First-principles data

Q: What does r2SCAN give for antiperovskite AlTi<sub>3</sub>N?
A: The average QTAIM atomic volume of Ti is 11.5 Å3, the average QTAIM atomic volume of Al is 23.4 Å3 and the average QTAIM atomic volume of N is 11.6 Å3.

Task: estimate the r2SCAN+rVV10 result for triclinic C<sub>12</sub>H<sub>12</sub>BIN<sub>2</sub>O<sub>3</sub> [#2].
Answer: average QTAIM atomic volume of C 10.4 Å3, average QTAIM atomic volume of H 4.9 Å3, average QTAIM atomic volume of B 2.0 Å3, average QTAIM atomic volume of O 18.0 Å3, average QTAIM atomic volume of N 15.3 Å3 and average QTAIM atomic volume of I 47.8 Å3

Q: What does r2SCAN give for rhombohedral Cu<sub>2</sub>Pt<sub>7</sub>La<sub>3</sub> [#166]?
A: The average QTAIM atomic volume of La is 19.9 Å3, the average QTAIM atomic volume of Pt is 20.0 Å3 and the average QTAIM atomic volume of Cu is 12.2 Å3.

Q: What does r2SCAN+rVV10 give for monoclinic HgAg<sub>2</sub>Cl<sub>6</sub> [#14]?
A: The average QTAIM atomic volume of Ag is 16.6 Å3, the average QTAIM atomic volume of Hg is 20.5 Å3 and the average QTAIM atomic volume of Cl is 27.6 Å3.

Q: What does r2SCAN+U give for NiCdRb₂F₆ [Fm3̄m]?
A: The average QTAIM atomic volume of Rb is 23.2 Å3, the average QTAIM atomic volume of Cd is 13.6 Å3, the average QTAIM atomic volume of Ni is 8.7 Å3 and the average QTAIM atomic volume of F is 13.9 Å3.

Task: estimate the r2SCAN+rVV10 result for Cs2SrInSb2 [Ibam].
Answer: average QTAIM atomic volume of Cs 44.4 Å3, average QTAIM atomic volume of Sr 22.6 Å3, average QTAIM atomic volume of In 30.0 Å3 and average QTAIM atomic volume of Sb 56.0 Å3

Task: estimate the r2SCAN result for tetragonal ZnPd<sub>3</sub>Sr<sub>2</sub>As<sub>4</sub> [#115].
Answer: average QTAIM atomic volume of Sr 18.4 Å3, average QTAIM atomic volume of Pd 20.3 Å3, average QTAIM atomic volume of Zn 15.2 Å3 and average QTAIM atomic volume of As 22.1 Å3

Q: What does r2SCAN give for orthorhombic MnMoTi<sub>3</sub> [#63]?
A: The average QTAIM atomic volume of Ti is 12.5 Å3, the average QTAIM atomic volume of Mo is 23.7 Å3 and the average QTAIM atomic volume of Mn is 18.1 Å3.

Task: estimate the r2SCAN result for trigonal AlCaSi<sub>2</sub> [#164].
Answer: average QTAIM atomic volume of Ca 14.3 Å3, average QTAIM atomic volume of Al 7.8 Å3 and average QTAIM atomic volume of Si 31.1 Å3

Q: What does r2SCAN give for monoclinic AlNa<sub>3</sub>S<sub>3</sub> [#14]?
A: The average QTAIM atomic volume of Na is 10.0 Å3, the average QTAIM atomic volume of Al is 5.1 Å3 and the average QTAIM atomic volume of S is 39.7 Å3.

Q: What does r2SCAN give for tetragonal SnAl<sub>4</sub>Ag<sub>3</sub>La<sub>2</sub> [#115]?
A: The average QTAIM atomic volume of La is 23.8 Å3, the average QTAIM atomic volume of Ag is 28.5 Å3, the average QTAIM atomic volume of Al is 13.7 Å3 and the average QTAIM atomic volume of Sn is 30.5 Å3.

Task: estimate the r2SCAN+rVV10 result for monoclinic CuPb<sub>2</sub>Br<sub>5</sub> [#15].
Answer: average QTAIM atomic volume of Pb 26.3 Å3, average QTAIM atomic volume of Cu 16.0 Å3 and average QTAIM atomic volume of Br 39.7 Å3

Q: What does r2SCAN give for hexagonal InSrSi [#194]?
A: The average QTAIM atomic volume of Sr is 20.8 Å3, the average QTAIM atomic volume of In is 29.7 Å3 and the average QTAIM atomic volume of Si is 32.3 Å3.

Task: estimate the r2SCAN result for monoclinic Ru<sub>2</sub>La<sub>2</sub>Si [#15].
Answer: average QTAIM atomic volume of La 22.4 Å3, average QTAIM atomic volume of Ru 22.6 Å3 and average QTAIM atomic volume of Si 18.1 Å3

Q: What does r2SCAN give for rhombohedral Ga<sub>4</sub>Rh<sub>2</sub>NiSr [#166]?
A: The average QTAIM atomic volume of Sr is 20.4 Å3, the average QTAIM atomic volume of Ni is 11.8 Å3, the average QTAIM atomic volume of Rh is 20.7 Å3 and the average QTAIM atomic volume of Ga is 16.5 Å3.

Task: estimate the r2SCAN result for cubic Rh<sub>2</sub>GaSe<sub>4</sub> [#227].
Answer: average QTAIM atomic volume of Ga 19.1 Å3, average QTAIM atomic volume of Rh 15.8 Å3 and average QTAIM atomic volume of Se 24.5 Å3

Task: estimate the r2SCAN result for tetragonal Pt<sub>9</sub>Fe<sub>2</sub>Ti [#123].
Answer: average QTAIM atomic volume of Ti 8.6 Å3, average QTAIM atomic volume of Fe 9.6 Å3 and average QTAIM atomic volume of Pt 16.6 Å3

Task: estimate the r2SCAN+rVV10 result for orthorhombic ScKCl<sub>4</sub> [#60].
Answer: average QTAIM atomic volume of K 21.8 Å3, average QTAIM atomic volume of Sc 9.7 Å3 and average QTAIM atomic volume of Cl 34.7 Å3

Task: estimate the r2SCAN+U result for rhombohedral CrAlIn<sub>2</sub>O<sub>6</sub> [#146].
Answer: average QTAIM atomic volume of In 11.7 Å3, average QTAIM atomic volume of Al 3.3 Å3, average QTAIM atomic volume of Cr 7.7 Å3 and average QTAIM atomic volume of O 11.9 Å3

Task: estimate the r2SCAN+rVV10 result for monoclinic BiAgSrTe<sub>3</sub> [#11].
Answer: average QTAIM atomic volume of Ag 21.4 Å3, average QTAIM atomic volume of Sr 20.8 Å3, average QTAIM atomic volume of Bi 25.6 Å3 and average QTAIM atomic volume of Te 42.1 Å3

Q: What does r2SCAN give for CaNi3RhC [P6/mmm]?
A: The average QTAIM atomic volume of Ca is 12.1 Å3, the average QTAIM atomic volume of Ni is 12.2 Å3, the average QTAIM atomic volume of Rh is 18.5 Å3 and the average QTAIM atomic volume of C is 8.4 Å3.

Q: What does r2SCAN give for orthorhombic Ag<sub>2</sub>PdCa<sub>3</sub> [#65]?
A: The average QTAIM atomic volume of Ca is 14.6 Å3, the average QTAIM atomic volume of Pd is 33.2 Å3 and the average QTAIM atomic volume of Ag is 33.0 Å3.

Task: estimate the r2SCAN+rVV10 result for monoclinic UPb<sub>2</sub>K<sub>2</sub>Se<sub>6</sub> [#12].
Answer: average QTAIM atomic volume of K 22.3 Å3, average QTAIM atomic volume of Pb 26.0 Å3, average QTAIM atomic volume of U 18.9 Å3 and average QTAIM atomic volume of Se 38.4 Å3

Q: What does r2SCAN+rVV10 give for Tl3ScSe3 [P21/m]?
A: The average QTAIM atomic volume of Tl is 33.1 Å3, the average QTAIM atomic volume of Sc is 10.9 Å3 and the average QTAIM atomic volume of Se is 30.7 Å3.

Q: What does r2SCAN+rVV10 give for tetragonal BiSr<sub>5</sub>As<sub>2</sub> [#140]?
A: The average QTAIM atomic volume of Sr is 22.8 Å3, the average QTAIM atomic volume of Bi is 64.0 Å3 and the average QTAIM atomic volume of As is 42.1 Å3.

Q: What does r2SCAN give for orthorhombic NbTiB<sub>3</sub> [#63]?
A: The average QTAIM atomic volume of Ti is 8.4 Å3, the average QTAIM atomic volume of Nb is 12.9 Å3 and the average QTAIM atomic volume of B is 9.1 Å3.

Task: estimate the r2SCAN result for trigonal AgPd<sub>3</sub>Mg<sub>2</sub> [#164].
Answer: average QTAIM atomic volume of Mg 5.5 Å3, average QTAIM atomic volume of Pd 22.1 Å3 and average QTAIM atomic volume of Ag 17.2 Å3

Task: estimate the r2SCAN result for monoclinic OsK<sub>3</sub>Br<sub>2</sub>F<sub>6</sub> [#12].
Answer: average QTAIM atomic volume of K 22.0 Å3, average QTAIM atomic volume of Os 10.6 Å3, average QTAIM atomic volume of Br 46.7 Å3 and average QTAIM atomic volume of F 17.1 Å3

Q: What does r2SCAN give for KV5S8 [Cm]?
A: The average QTAIM atomic volume of K is 20.0 Å3, the average QTAIM atomic volume of V is 9.5 Å3 and the average QTAIM atomic volume of S is 23.6 Å3.

Task: estimate the r2SCAN+rVV10 result for tetragonal MgCu<sub>2</sub>SbSe<sub>4</sub> [#121].
Answer: average QTAIM atomic volume of Cu 15.4 Å3, average QTAIM atomic volume of Mg 6.9 Å3, average QTAIM atomic volume of Sb 26.6 Å3 and average QTAIM atomic volume of Se 32.7 Å3

Q: What does r2SCAN give for monoclinic Cu<sub>2</sub>P<sub>7</sub> [#12]?
A: The average QTAIM atomic volume of Cu is 14.4 Å3 and the average QTAIM atomic volume of P is 18.7 Å3.

Task: estimate the r2SCAN result for orthorhombic TiHf<sub>2</sub>C<sub>3</sub> [#62].
Answer: average QTAIM atomic volume of Hf 10.8 Å3, average QTAIM atomic volume of Ti 8.4 Å3 and average QTAIM atomic volume of C 13.5 Å3